- HfPbTl₂Te₄ (space group #15): r2SCAN+rVV10 size of the Hf NMR quadrupolar coupling C_Q 164 MHz, highest pure quadrupole resonance frequency of hafnium 33.0 MHz
- ZnHg4S2Te3 (space group R3m): Stillinger-Weber (force field) elastic stiffness constant C44 16.85 GPa, Poisson's ratio from the Hill-averaged bulk and shear moduli 0.351, v_L (polycrystal) 3.120 km s⁻¹, polycrystalline transverse sound velocity 1.495 km s⁻¹, Debye temperature derived from elastic moduli 163.2 K
- CsCu2Cl3 (space group Cmcm), electrons: HSE06 + spin-orbit coupling Seebeck coefficient α for a doping density of 1e+18/cm³ at 600 K -464 uV/K, Seebeck coefficient α for a doping density of 1e+19/cm³ at 600 K -270 uV/K, Seebeck coefficient α for a doping density of 1e+20/cm³ at 600 K -104 uV/K
- Zn₂Au₄Ag (space group #139): r²SCAN interband ε_2 averaged over 800–2500 nm 54
- GaSc₃O₆ (space group #148), v_Sc center, under the most favorable growth conditions for the defect: r2SCAN with HSE06 band edges ΔE_f(q = +3) with the Fermi energy at the VBM 3.23 eV, ΔE_f(q = +1) with the Fermi energy at the VBM 4.47 eV, ΔE_f(q = 0) with the Fermi energy at the VBM 5.71 eV, ΔE_f(q = -2) with the Fermi energy at the VBM 9.06 eV, ΔE_f(q = -3) with the Fermi energy at the VBM 11.16 eV
- Zn₁₁Rb₈GeS₁₆ (space group #5): r²SCAN net magnetization 0.0 μ_B/atom
- Ti3PdO (space group I4/mcm): r²SCAN μ_0M 0.23 T, spin polarization ratio at the Fermi level 19 %
- Zr₃Y (space group #194): r²SCAN EFG tensor eigenvalue V_zz for Y 6.31 ×10²¹ V/m², yttrium electric field gradient (EFG) asymmetry parameter 0.00, EFG tensor eigenvalue V_zz for Zr 5.18 ×10²¹ V/m², zirconium electric field gradient (EFG) asymmetry parameter 0.44, size of the Zr NMR quadrupolar coupling C_Q 22.1 MHz, highest pure quadrupole resonance frequency of zirconium 6.39 MHz
- NiCo (space group #51): r²SCAN computed energy gap 0.0 eV
- Nb₃TeI₇ (space group #156): r2SCAN + spin-orbit coupling (remark: The undoped crystal's own electrons and holes change the coefficient by 10 μV/K or more up to 10¹⁹ per cm³ at 600 K and up to 10²⁰ at 900 K, and the second set's often at heavier doping and lower temperature too. Those values, of which some even have their sign reversed, hang on the gap, and on giving electrons and holes the same relaxation time. r2SCAN usually makes a gap too narrow. HSE06 gives these bands a gap of 1.08 eV) a-axis electrical conductivity per relaxation time σ/τ of the undoped material at 300 K 2.2e-05 ×10¹⁸ per Ω m s, a-axis electrical conductivity per relaxation time σ/τ of the undoped material at 600 K 0.014 ×10¹⁸ per Ω m s, a-axis electrical conductivity per relaxation time σ/τ of the undoped material at 900 K 0.14 ×10¹⁸ per Ω m s, conductivity-to-relaxation-time ratio (undoped, c direction, 300 K) 4.9e-05 ×10¹⁸ per Ω m s, conductivity-to-relaxation-time ratio (undoped, c direction, 600 K) 0.043 ×10¹⁸ per Ω m s, conductivity-to-relaxation-time ratio (undoped, c direction, 900 K) 0.47 ×10¹⁸ per Ω m s
- AlRu₄Ta₃ (space group #123): r²SCAN mean atomic volume 15 A^3/atom
- Hf₂Te(001)/rhombohedral InSe(0001) stack: r2SCAN+rVV10 minimum interfacial distance 2.62 Å, interface dipole -1.22 eV
- BiCa₂Ba₂PO (space group #107): r2SCAN+rVV10 and r2SCAN electron Fröhlich coupling constant 0.884, electron polaron binding energy E_p 24 meV, electron-polaron mass m_pol 0.24 m₀, α_h 1.12, hole polaron binding energy 31 meV, polaron-renormalised hole mass 0.41 m₀
- Hf₃Sc₂MgN₆ (space group #12): r²SCAN Bader volume averaged over Mg sites 4.8 Å³, Bader volume averaged over Sc sites 8.9 Å³, Bader volume averaged over Hf sites 10.6 Å³, Bader volume averaged over N sites 13.6 Å³
- In₂Ni₃AgZr₂ (space group #115), uniaxially strained by -3% along [001]: SOGGA11 mean atomic volume 17 A^3/atom
- Sn₃NaK₃Se₈ (space group #125): r2SCAN+rVV10 mass density 4.17 g cm⁻³, E_compound − E_competing phases -1 meV/atom, atomisation energy per atom 3.32 eV/atom [lab value: Sn3NaK3Se8 (tetragonal): density = 4.155 g/cm³ (calculated from X-ray cell)]